DFT results

* CoRhPd (P3m1): DFT (r2SCAN) energy above the hull (EAH) 61 meV per atom, cohesive energy per atom 4.72 eV/atom, density of states at the Fermi level 0.69 per eV per atom, bare Sommerfeld coefficient 4.89 mJ/(mol K²), D_calc 11.04 g/cm3
* LaCoGe2 (Cmmm, no. 65): DFT (r2SCAN) energy above the hull (EAH) 25 meV per atom, cohesive energy per atom 4.73 eV/atom, density of states at the Fermi level 0.38 per eV per atom, bare Sommerfeld coefficient 3.60 mJ/(mol K²), D_calc 7.34 g/cm3
* ScAgAuIn (F-43m, no. 216): DFT (r2SCAN) energy above the hull (EAH) 31 meV per atom, cohesive energy per atom 3.71 eV/atom, density of states at the Fermi level 0.37 per eV per atom, bare Sommerfeld coefficient 3.52 mJ/(mol K²), D_calc 10.12 g/cm3, formation enthalpy with spin-orbit coupling -0.542 eV/atom
* ScMgAu6 (C2/m, no. 12): DFT (r2SCAN) energy above the hull (EAH) 25 meV per atom, cohesive energy per atom 3.81 eV/atom, density of states at the Fermi level 0.38 per eV per atom, bare Sommerfeld coefficient 7.12 mJ/(mol K²), D_calc 14.73 g/cm3, formation enthalpy with spin-orbit coupling -0.538 eV/atom
* Ba3Pd2Zn4 (C2/m): DFT (r2SCAN) energy above the hull (EAH) 33 meV per atom, cohesive energy per atom 2.66 eV/atom, density of states at the Fermi level 0.68 per eV per atom, bare Sommerfeld coefficient 14.40 mJ/(mol K²), D_calc 6.02 g/cm3
* BaMg12 (I4/mmm, no. 139): DFT (r2SCAN) energy above the hull (EAH) 10 meV per atom, cohesive energy per atom 1.78 eV/atom, density of states at the Fermi level 0.38 per eV per atom, bare Sommerfeld coefficient 11.6 mJ/(mol K²), D_calc 2.15 g/cm3
* Ba2Sr2PdAu2 (C2/m, no. 12): DFT (r2SCAN) energy above the hull (EAH) 58 meV per atom, cohesive energy per atom 3.27 eV/atom, density of states at the Fermi level 0.60 per eV per atom, bare Sommerfeld coefficient 9.94 mJ/(mol K²), D_calc 6.18 g/cm3, formation enthalpy with spin-orbit coupling -0.607 eV/atom
* ZrNi2Ir (P4/mmm, no. 123): DFT (r2SCAN) energy above the hull (EAH) 4 meV per atom, cohesive energy per atom 6.09 eV/atom, density of states at the Fermi level 0.68 per eV per atom, bare Sommerfeld coefficient 6.44 mJ/(mol K²), D_calc 12.04 g/cm3, formation enthalpy with spin-orbit coupling -0.552 eV/atom
* CaSc3Pd4 (R-3m, no. 166): DFT (r2SCAN) energy above the hull (EAH) 33 meV per atom, cohesive energy per atom 4.65 eV/atom, density of states at the Fermi level 0.54 per eV per atom, bare Sommerfeld coefficient 10.24 mJ/(mol K²), D_calc 6.63 g/cm3
* TiPtCu4 (F-43m, no. 216): DFT (r2SCAN) energy above the hull (EAH) 39 meV per atom, cohesive energy per atom 4.63 eV/atom, density of states at the Fermi level 0.25 per eV per atom, bare Sommerfeld coefficient 3.48 mJ/(mol K²), D_calc 10.88 g/cm3, formation enthalpy with spin-orbit coupling -0.298 eV/atom
* Ir2In9 (P21/c): DFT (r2SCAN) energy above the hull (EAH) 0.0 meV per atom, cohesive energy per atom 3.47 eV/atom, density of states at the Fermi level 0.26 per eV per atom, bare Sommerfeld coefficient 6.8 mJ/(mol K²), D_calc 9.76 g/cm3, formation enthalpy with spin-orbit coupling -0.206 eV/atom
* Co2S3 (P-31c, no. 163): DFT (r2SCAN) energy above the hull (EAH) 56 meV per atom, cohesive energy per atom 4.12 eV/atom, density of states at the Fermi level 0.31 per eV per atom, bare Sommerfeld coefficient 3.60 mJ/(mol K²), D_calc 4.79 g/cm3 [expt.: Co2S3 (phase not stated): density = 4.8 g/cm³ (cubic crystals)]
* Ti5Mo4Zn (P4/mmm, no. 123): DFT (r2SCAN) energy above the hull (EAH) 74 meV per atom, cohesive energy per atom 4.82 eV/atom, density of states at the Fermi level 1.38 per eV per atom, bare Sommerfeld coefficient 32.6 mJ/(mol K²), D_calc 7.28 g/cm3
* Sc6SiS4 (Cmcm, no. 63): DFT (r2SCAN) energy above the hull (EAH) 18 meV per atom, cohesive energy per atom 5.42 eV/atom, density of states at the Fermi level 0.55 per eV per atom, bare Sommerfeld coefficient 14.3 mJ/(mol K²), D_calc 3.45 g/cm3
* Ba4Ag2Ga (R-3m, no. 166): DFT (r2SCAN) energy above the hull (EAH) 40 meV per atom, cohesive energy per atom 2.65 eV/atom, density of states at the Fermi level 0.65 per eV per atom, bare Sommerfeld coefficient 10.64 mJ/(mol K²), D_calc 5.09 g/cm3
* Y2Sc3Pt2 (C2/m, no. 12): DFT (r2SCAN) energy above the hull (EAH) 61 meV per atom, cohesive energy per atom 5.37 eV/atom, density of states at the Fermi level 1.00 per eV per atom, bare Sommerfeld coefficient 16.45 mJ/(mol K²), D_calc 7.09 g/cm3, formation enthalpy with spin-orbit coupling -0.843 eV/atom
* ZrCr5P3 (P2_1/m, no. 11): DFT (r2SCAN) energy above the hull (EAH) 6 meV per atom, cohesive energy per atom 4.31 eV/atom, density of states at the Fermi level 0.42 per eV per atom, bare Sommerfeld coefficient 9.00 mJ/(mol K²), D_calc 6.16 g/cm3
* PdAu2Zn2 (R-3m, no. 166): DFT (r2SCAN) energy above the hull (EAH) 17 meV per atom, cohesive energy per atom 3.11 eV/atom, density of states at the Fermi level 0.21 per eV per atom, bare Sommerfeld coefficient 2.50 mJ/(mol K²), D_calc 13.57 g/cm3, formation enthalpy with spin-orbit coupling -0.335 eV/atom
* NbFe4Au (F-43m, no. 216): DFT (r2SCAN) energy above the hull (EAH) 35 meV per atom, cohesive energy per atom 4.78 eV/atom, density of states at the Fermi level 0.95 per eV per atom, bare Sommerfeld coefficient 13.38 mJ/(mol K²), D_calc 10.51 g/cm3, formation enthalpy with spin-orbit coupling -0.039 eV/atom
* W3Ni2Ir2 (Cmmm, no. 65): DFT (r2SCAN) energy above the hull (EAH) 68 meV per atom, cohesive energy per atom 6.92 eV/atom, density of states at the Fermi level 0.55 per eV per atom, bare Sommerfeld coefficient 9.03 mJ/(mol K²), D_calc 18.23 g/cm3, formation enthalpy with spin-orbit coupling -0.131 eV/atom
* Ni4Pt3Zn (Pmma, no. 51): DFT (r2SCAN) energy above the hull (EAH) 54 meV per atom, cohesive energy per atom 4.82 eV/atom, density of states at the Fermi level 0.75 per eV per atom, bare Sommerfeld coefficient 14.08 mJ/(mol K²), D_calc 14.33 g/cm3, formation enthalpy with spin-orbit coupling -0.175 eV/atom
* Y2ScIn9 (P4/mmm, no. 123): DFT (r2SCAN) energy above the hull (EAH) 2 meV per atom, cohesive energy per atom 3.30 eV/atom, density of states at the Fermi level 0.47 per eV per atom, bare Sommerfeld coefficient 13.2 mJ/(mol K²), D_calc 7.26 g/cm3
* ZrPd2Cu (Pmmn, no. 59): DFT (r2SCAN) energy above the hull (EAH) 24 meV per atom, cohesive energy per atom 5.06 eV/atom, density of states at the Fermi level 0.37 per eV per atom, bare Sommerfeld coefficient 3.52 mJ/(mol K²), D_calc 9.82 g/cm3
* La2CoCuC (P4/mmm, no. 123): DFT (r2SCAN) energy above the hull (EAH) 30 meV per atom, cohesive energy per atom 4.99 eV/atom, density of states at the Fermi level 0.44 per eV per atom, bare Sommerfeld coefficient 5.20 mJ/(mol K²), D_calc 6.68 g/cm3
* Ta6NbMo2 (C2/m, no. 12): DFT (r2SCAN) energy above the hull (EAH) 17 meV per atom, cohesive energy per atom 7.36 eV/atom, density of states at the Fermi level 0.97 per eV per atom, bare Sommerfeld coefficient 20.52 mJ/(mol K²), D_calc 14.47 g/cm3, formation enthalpy with spin-orbit coupling -0.099 eV/atom
* YTi4N6 (Cmcm, no. 63): DFT (r2SCAN) energy above the hull (EAH) 0.0 meV per atom, cohesive energy per atom 6.52 eV/atom, density of states at the Fermi level 0.16 per eV per atom, bare Sommerfeld coefficient 4.2 mJ/(mol K²), D_calc 5.24 g/cm3
* Ca2YAg2Al7 (R-3m): DFT (r2SCAN) energy above the hull (EAH) 38 meV per atom, cohesive energy per atom 3.63 eV/atom, density of states at the Fermi level 0.36 per eV per atom, bare Sommerfeld coefficient 10.2 mJ/(mol K²), D_calc 4.00 g/cm3
* Zr3TiSi4 (Pm, no. 6): DFT (r2SCAN) energy above the hull (EAH) 25 meV per atom, cohesive energy per atom 5.96 eV/atom, density of states at the Fermi level 0.24 per eV per atom, bare Sommerfeld coefficient 4.48 mJ/(mol K²), D_calc 5.30 g/cm3
* GaCr3Se6 (P3m1, no. 156): DFT (r2SCAN) energy above the hull (EAH) 15 meV per atom, cohesive energy per atom 3.65 eV/atom, density of states at the Fermi level 0.23 per eV per atom, bare Sommerfeld coefficient 5.4 mJ/(mol K²), D_calc 5.33 g/cm3
* Ca2Cu3Ga2 (C2/m, no. 12): DFT (r2SCAN) energy above the hull (EAH) 61 meV per atom, cohesive energy per atom 3.36 eV/atom, density of states at the Fermi level 0.39 per eV per atom, bare Sommerfeld coefficient 6.37 mJ/(mol K²), D_calc 5.14 g/cm3
* Cr3MnRh4 (I4/mmm, no. 139): DFT (r2SCAN) energy above the hull (EAH) 0.0 meV per atom, cohesive energy per atom 4.66 eV/atom, density of states at the Fermi level 0.99 per eV per atom, bare Sommerfeld coefficient 18.56 mJ/(mol K²), D_calc 9.48 g/cm3
* Mn2Pt8P (P4/mmm, no. 123): DFT (r2SCAN) energy above the hull (EAH) 5 meV per atom, cohesive energy per atom 5.55 eV/atom, density of states at the Fermi level 0.57 per eV per atom, bare Sommerfeld coefficient 14.6 mJ/(mol K²), D_calc 17.05 g/cm3, formation enthalpy with spin-orbit coupling -0.497 eV/atom